compound & symmetry & theory & result \\
\hline
I1 Pb2 S4 U1 & #12 & r²SCAN+rVV10 & absolute local spin moment on U including SOC 1.08 Bohr magnetons \\
Na$_{2}$Ca$_{3}$NpO$_{6}$ & C2/m & DFT (r2SCAN) & absolute local spin moment on Np including SOC 2.47 Bohr magnetons \\
KUSi$_{2}$O$_{7}$ & P4/mbm & r²SCAN+U & absolute local spin moment on U including SOC 0.82 Bohr magnetons \\
TaVCo & Imma & DFT (r2SCAN) & absolute local spin moment on Co including SOC 0.71 Bohr magnetons \\
CaAlCmO$_{4}$ & I4mm & DFT (r2SCAN) & Cm spin moment magnitude (with SOC) 6.18 Bohr magnetons \\
Zr$_{2}$IrAl$_{3}$ & P6$_{3}$/mmc & DFT (r2SCAN) & absolute local spin moment on Zr including SOC 0.38 Bohr magnetons; absolute local spin moment on Ir including SOC 0.14 Bohr magnetons; net spin magnetic moment including spin–orbit interaction 1.41 μB per formula unit \\
CaInNpCl$_{6}$ & P$\bar{3}$1c & r²SCAN+rVV10 & absolute local spin moment on Np including SOC 3.55 Bohr magnetons; net spin magnetic moment including spin–orbit interaction 3.87 μB per formula unit \\
BaCa$_{2}$PuCl$_{8}$ & P2/m & r²SCAN+rVV10 & absolute local spin moment on Pu including SOC 5.26 Bohr magnetons; net spin magnetic moment including spin–orbit interaction 5.87 μB per formula unit \\
MnPt$_{2}$Sn$_{4}$ & R$\bar{3}$m & DFT (r2SCAN) & absolute local spin moment on Mn including SOC 3.96 Bohr magnetons \\
CuOsO$_{4}$ & P2/c & DFT (r2SCAN) & absolute local spin moment on Cu including SOC 0.27 Bohr magnetons; absolute local spin moment on Os including SOC 0.46 Bohr magnetons; net spin magnetic moment including spin–orbit interaction 0.78 μB per formula unit \\
FrMnCl$_{3}$ & P6$_{3}$/mmc & r²SCAN+U+rVV10 & absolute local spin moment on Mn including SOC 4.47 Bohr magnetons \\
PbVF$_{5}$ & I4/m & r²SCAN+U & absolute local spin moment on V including SOC 1.50 Bohr magnetons; net spin magnetic moment including spin–orbit interaction 0.50 μB per formula unit \\
Tl2CuCl3F & Immm & r²SCAN+U & absolute local spin moment on Cu including SOC 0.70 Bohr magnetons \\
M'-europium orthotantalate & - & DFT (r2SCAN) & absolute local spin moment on Eu including SOC 5.89 Bohr magnetons \\
K$_{2}$ReI$_{4}$Cl$_{2}$ & C2/m & r²SCAN+rVV10 & absolute local spin moment on Re including SOC 1.76 Bohr magnetons \\
MoPt$_{6}$Cu & P4/mmm & DFT (r2SCAN) & absolute local spin moment on Mo including SOC 0.27 Bohr magnetons \\
CsCaNpBr6 & P-31c & r²SCAN+U & absolute local spin moment on Np including SOC 3.65 Bohr magnetons; net spin magnetic moment including spin–orbit interaction 3.88 μB per formula unit \\
RaNpS$_{3}$ & Pnma & r²SCAN+rVV10 & absolute local spin moment on Np including SOC 2.73 Bohr magnetons; net spin magnetic moment including spin–orbit interaction 2.87 μB per formula unit \\
CrV3Sb2(PO4)6 & P1 & r²SCAN+U & absolute local spin moment on Cr including SOC 2.35 Bohr magnetons; absolute local spin moment on V including SOC 1.52 Bohr magnetons; net spin magnetic moment including spin–orbit interaction 1.00 μB per formula unit \\
Rb$_{2}$CdPuSe$_{4}$ & P2/m & r²SCAN+rVV10 & absolute local spin moment on Pu including SOC 3.95 Bohr magnetons \\
ZnCoPu$_{2}$O$_{8}$ & Cmmm & r²SCAN+U & absolute local spin moment on Co including SOC 2.52 Bohr magnetons; absolute local spin moment on Pu including SOC 1.80 Bohr magnetons \\
PbCd$_{2}$NpO$_{6}$ & R3 & r²SCAN+U & absolute local spin moment on Np including SOC 1.03 Bohr magnetons \\
UWC$_{2}$ & Pnma & DFT (r2SCAN) & absolute local spin moment on U including SOC 0.79 Bohr magnetons \\
KPuF6 & P-31c & r²SCAN+U & absolute local spin moment on Pu including SOC 2.51 Bohr magnetons; net spin magnetic moment including spin–orbit interaction 2.85 μB per formula unit \\
MnCo$_{5}$Pt$_{6}$ & P2/m & DFT (r2SCAN) & absolute local spin moment on Mn including SOC 3.87 Bohr magnetons; absolute local spin moment on Co including SOC 2.21 Bohr magnetons; absolute local spin moment on Pt including SOC 0.35 Bohr magnetons; net spin magnetic moment including spin–orbit interaction 16.42 μB per formula unit \\
Pb$_{2}$ZnNpO$_{8}$ & Cmmm & DFT (r2SCAN) & absolute local spin moment on Np including SOC 0.94 Bohr magnetons \\
K2CrPu3O12 & C2/m & DFT (r2SCAN) & absolute local spin moment on Cr including SOC 2.13 Bohr magnetons; net spin magnetic moment including spin–orbit interaction 7.71 μB per formula unit \\
K2BaPu2O7 & I4/mmm & DFT (r2SCAN) & absolute local spin moment on Pu including SOC 2.50 Bohr magnetons \\